{"formula": "Sr3Sc2O7", "sg": "I4/mmm, no. 139", "xc": "SOGGA", "unit cell volume (Z = 2) [Å³]": 341.2, "volume per atom [Å³]": 14.21}
{"formula": "BaSb2O6", "sg": "C2/c, no. 15", "xc": "SevenNet-0 (machine-learned potential)", "unit cell volume [Å³]": 577.2, "number of atoms in the cell": 36}
{"formula": "SrCaZr2O6", "sg": "P4/mmm, no. 123", "xc": "SevenNet-l3i5 (machine-learned potential)", "unit cell volume (10 atoms) [Å³]": 146.1}
{"formula": "Ca2Ni3GaGe4", "sg": "P-4m2, no. 115", "xc": "r²SCAN", "unit cell volume (Z = 1) [Å³]": 167.3, "volume per atom [Å³]": 16.73}
{"formula": "layered hexagonal AlN", "xc": "GGA-PBE", "unit cell volume [Å³]": 39.98, "number of atoms in the cell": 4}
{"formula": "TiTa2Nb2N5", "sg": "R3m, no. 160", "xc": "PET-OMAD-S (machine-learned potential)", "unit cell volume (hexagonal axes, Z = 3) [Å³]": 308.3}
{"formula": "Re4Co3Ru", "sg": "P-6m2, no. 187", "xc": "r²SCAN", "unit cell volume (8 atoms) [Å³]": 105.2, "volume per atom [Å³]": 13.15}
{"formula": "Be15CoO16", "sg": "Cm, no. 8", "xc": "r²SCAN", "unit cell volume [Å³]": 456.3, "number of atoms in the cell": 64}
{"formula": "BaPdGe", "sg": "P213, no. 198", "xc": "r²SCAN", "unit cell volume [Å³]": 315.4, "number of atoms in the cell": 12, "volume per atom [Å³]": 26.28}
{"formula": "TiV2CN2", "sg": "P-6m2", "xc": "GGA-PBEsol", "unit cell volume (Z = 1) [Å³]": 53.72, "volume per atom [Å³]": 8.954}
{"formula": "Ta5Ge2C3", "sg": "R-3m, no. 166", "xc": "GGA-PBE", "unit cell volume (hexagonal axes, 30 atoms) [Å³]": 410.4, "volume per atom [Å³]": 13.68}
{"formula": "CaLaMnNbO6", "sg": "Pc, no. 7", "xc": "r2SCAN+U", "unit cell volume (20 atoms) [Å³]": 256.4}
{"formula": "Al8P5As3", "sg": "Pm, no. 6", "xc": "GFN1-xTB (tight binding)", "unit cell volume [Å³]": 343.0, "number of formula units Z": 1}
{"formula": "In2NAs", "sg": "P-4m2, no. 115", "xc": "PET-MAD-S 1.6 (machine-learned potential)", "unit cell volume (4 atoms) [Å³]": 85.18}
{"formula": "heazlewoodite (Ni3S2)", "xc": "LDA", "unit cell volume (hexagonal axes) [Å³]": 187.0, "number of formula units Z": 3}
{"formula": "CuGaSi2As4", "sg": "Pmn21, no. 31", "xc": "r²SCAN", "unit cell volume (16 atoms) [Å³]": 336.6}
{"formula": "Fe4CoNi5", "sg": "P4/m", "xc": "r²SCAN", "unit cell volume (Z = 1) [Å³]": 110.2}
{"formula": "L21-TiNi2Al", "xc": "EAM (force field)", "unit cell volume (Z = 4) [Å³]": 222.7}
{"formula": "Ba3SrGa4Si4", "sg": "P-6m2", "xc": "PET-OMAD-S (machine-learned potential)", "unit cell volume [Å³]": 302.3, "number of formula units Z": 1}
{"formula": "BOF", "sg": "Cmc21, no. 36", "xc": "HSE06+D3", "unit cell volume (12 atoms) [Å³]": 152.2}
{"formula": "MgSc2Hf", "sg": "P4/mmm, no. 123", "xc": "GGA-PBEsol", "unit cell volume (4 atoms) [Å³]": 90.42}
{"formula": "NiGa", "sg": "P6/mmm, no. 191", "xc": "r²SCAN", "unit cell volume [Å³]": 83.22, "number of atoms in the cell": 6, "volume per atom [Å³]": 13.87}
{"formula": "CuZnO2", "sg": "R3m, no. 160", "xc": "GGA-PBEsol", "unit cell volume (hexagonal axes, 24 atoms) [Å³]": 275.0, "volume per atom [Å³]": 11.46}
{"formula": "LaTlSSe", "sg": "P-6m2, no. 187", "xc": "MS-PBEl", "unit cell volume (8 atoms) [Å³]": 251.2}